Calculated properties

According to r2SCAN meta-GGA, monoclinic Li10Zn7Pb3 [C2] has a crystal density of 5.83 g/cm3, a decomposition energy ΔEd (compound minus competing phases) of 16 meV atom⁻¹, a cohesive energy of 2.00 eV/atom and a D(EF) of 0.20 per eV per atom.

At the SevenNet-0 (machine-learned potential) level, tetragonal TaTiMo [I4mm] shows a lowest Γ-point phonon frequency excluding acoustic modes (imaginary reported as negative) of 105.9 cm^-1.